Calculated properties

* CsCdP<sub>3</sub>O<sub>9</sub> [Pnma, no. 62], C<sub>O</sub>, site 4c at 0.29 0.25 0.32: HSE06 ε(2+/0) − E<sub>v</sub> 2.60 eV, E<sub>c</sub> − ε(2+/0) 3.82 eV, ε(0/-) − E<sub>v</sub> 2.87 eV, E<sub>c</sub> − ε(0/-) 3.55 eV, ε(-/2-) − E<sub>v</sub> 5.39 eV, E<sub>c</sub> − ε(-/2-) 1.03 eV
* GaP, Te<sub>P</sub>–S<sub>P</sub> complex: r2SCAN (remark: the host may rearrange around S_P–Te_P(0)) ε(2+/0) − E<sub>v</sub> 1.37 eV
* ilmenite-type MgTiO<sub>3</sub>, N<sub>O</sub>: HSE06 ε(0/-) − E<sub>v</sub> 2.25 eV, E<sub>c</sub> − ε(0/-) 3.06 eV
* LaSbO4 [P21/c], interstitial H: HSE06 ε(+/-) − E<sub>v</sub> 3.79 eV, E<sub>c</sub> − ε(+/-) 1.17 eV
* Sc2TeO6 [P42/mnm], interstitial Sc: DD-RSH-CAM ε(3+/+) − E<sub>v</sub> 3.28 eV, E<sub>c</sub> − ε(3+/+) 2.67 eV, ε(+/-) − E<sub>v</sub> 4.03 eV, E<sub>c</sub> − ε(+/-) 1.92 eV
* zircon-type LuVO<sub>4</sub> [I4<sub>1</sub>/amd, no. 141], Mg<sub>Lu</sub>: DD-RSH-CAM (remark: further charges may be stable) ε(0/-) − E<sub>v</sub> 1.82 eV, E<sub>c</sub> − ε(0/-) 4.17 eV
* Cd<sub>2</sub>Sn<sub>2</sub>AsP<sub>3</sub> [C2, no. 5], V<sub>As</sub>: r²SCAN+rVV10 with HSE06 band edges (remark: further charges may be stable) ε(0/-) − E<sub>v</sub> 0.60 eV, E<sub>c</sub> − ε(0/-) 0.36 eV
* CdGa<sub>4</sub>As<sub>4</sub>S [R3m, no. 160], V<sub>S</sub>: DD-RSH-CAM ε(2+/0) − E<sub>v</sub> 0.15 eV, E<sub>c</sub> − ε(2+/0) 1.27 eV, ε(0/-) − E<sub>v</sub> 1.42 eV, E<sub>c</sub> − ε(0/-) 0.01 eV
* Cu<sub>2</sub>HgGeSeS<sub>3</sub> [Cm, no. 8], Sb<sub>Ge</sub>: r²SCAN with HSE06 band edges ε(+/0) − E<sub>v</sub> 0.84 eV, E<sub>c</sub> − ε(+/0) 0.10 eV
* O<sub>62.5</sub>Al<sub>25</sub>Hf<sub>12.5</sub> glass, Ce<sub>Hf</sub>, mean over sites: HSE06 (remark: this method failed its lab check; a learned potential made the glass) ε(+/0) − E<sub>v</sub> 0.64 eV, E<sub>c</sub> − ε(+/0) 5.09 eV, ε(0/-) − E<sub>v</sub> 3.15 eV, E<sub>c</sub> − ε(0/-) 2.58 eV
* AgInGeTe4 [I-4], Sn on In's site: HSE06 ε(+/0) − E<sub>v</sub> 0.92 eV, E<sub>c</sub> − ε(+/0) 0.42 eV, ε(0/-) − E<sub>v</sub> 0.96 eV, E<sub>c</sub> − ε(0/-) 0.39 eV
* LaSeF [P6<sub>3</sub>/mmc, no. 194], Cl<sub>Se</sub>: HSE06 ε(+/0) − E<sub>v</sub> 2.61 eV, E<sub>c</sub> − ε(+/0) 0.02 eV
* TiGeTe<sub>6</sub> [C2/m, no. 12], Br<sub>Te</sub>, site 4i at 0.35 0 0.98: HSE06 ε(+/0) − E<sub>v</sub> 0.56 eV, E<sub>c</sub> − ε(+/0) 0.00 eV
* CuAu-ordered Ga<sub>0.5</sub>Al<sub>0.5</sub>N, N<sub>Ga</sub>: r²SCAN with HSE06 band edges ε(2+/+) − E<sub>v</sub> 1.00 eV, E<sub>c</sub> − ε(2+/+) 3.17 eV, ε(+/0) − E<sub>v</sub> 2.15 eV, E<sub>c</sub> − ε(+/0) 2.02 eV, E<sub>c</sub> − ε(0/-) 1.79 eV, ε(-/2-) − E<sub>v</sub> 3.93 eV
* MgSnP<sub>2</sub> [I-42d, no. 122], P<sub>i</sub>: r²SCAN with HSE06 band edges (remark: further charges may be stable) ε(3+/+) − E<sub>v</sub> 0.17 eV, E<sub>c</sub> − ε(3+/+) 1.92 eV, ε(+/0) − E<sub>v</sub> 0.74 eV, E<sub>c</sub> − ε(+/0) 1.35 eV, ε(0/-) − E<sub>v</sub> 1.34 eV, E<sub>c</sub> − ε(0/-) 0.75 eV
* Cu2SiSe3 [Cc], interstitial Si: r²SCAN with HSE06 band edges (remark: further charges may be stable) ε(2+/0) − E<sub>v</sub> 0.51 eV, E<sub>c</sub> − ε(2+/0) 0.88 eV, ε(0/-) − E<sub>v</sub> 1.09 eV, E<sub>c</sub> − ε(0/-) 0.31 eV
* rock-salt SrS [Fm-3m], interstitial H: r²SCAN+rVV10 with HSE06 band edges ε(+/-) − E<sub>v</sub> 2.17 eV, E<sub>c</sub> − ε(+/-) 1.28 eV
* Sr<sub>7</sub>GeN<sub>6</sub> [Pbcn, no. 60], V<sub>N</sub>, site 8d at 0.04 0.4 0.36: DD-RSH-CAM (remark: further charges may be stable) ε(3+/2+) − E<sub>v</sub> 0.81 eV, E<sub>c</sub> − ε(3+/2+) 1.70 eV, ε(2+/+) − E<sub>v</sub> 1.20 eV, E<sub>c</sub> − ε(2+/+) 1.31 eV, ε(+/0) − E<sub>v</sub> 2.50 eV, E<sub>c</sub> − ε(+/0) 0.01 eV
* low quartz (SiO<sub>2</sub>), V<sub>O</sub>–As<sub>Si</sub> complex: PBE0 (remark: at or just beyond a band edge in HSE06) ε(-/2-) − E<sub>v</sub> 8.17 eV, E<sub>c</sub> − ε(-/2-) 0.38 eV
* CsCuS<sub>4</sub> [P2<sub>1</sub>2<sub>1</sub>2<sub>1</sub>, no. 19], Cl<sub>S</sub>, site 4a at 0.18 0.9 0.1: HSE06 ε(+/0) − E<sub>v</sub> 0.56 eV, E<sub>c</sub> − ε(+/0) 2.29 eV, ε(0/-) − E<sub>v</sub> 1.34 eV, E<sub>c</sub> − ε(0/-) 1.51 eV
* m-LaVO<sub>4</sub>, vanadium-on-La antisite defect: DD-RSH-CAM ε(3+/2+) − E<sub>v</sub> 1.24 eV, E<sub>c</sub> − ε(3+/2+) 5.45 eV
* wurtzite ZnO [P63mc], Al on Zn's site next to Cu on Zn's site: HSE06 ε(+/0) − E<sub>v</sub> 2.28 eV, E<sub>c</sub> − ε(+/0) 0.25 eV
* RbBi5Te8 [C2/m], Bi vacancy, site 4i at 0.2 0 0.85: HSE06 ε(3+/+) − E<sub>v</sub> 0.21 eV, E<sub>c</sub> − ε(3+/+) 0.97 eV, ε(+/-) − E<sub>v</sub> 0.52 eV, E<sub>c</sub> − ε(+/-) 0.65 eV, ε(-/3-) − E<sub>v</sub> 0.60 eV, E<sub>c</sub> − ε(-/3-) 0.57 eV
* Sr<sub>9</sub>Cu<sub>2</sub>Zn<sub>4</sub>O<sub>14</sub> [C2/m, no. 12], N<sub>O</sub>, site 4i at 0.08 0 0.59: r²SCAN with HSE06 band edges ε(0/-) − E<sub>v</sub> 2.06 eV, E<sub>c</sub> − ε(0/-) 1.57 eV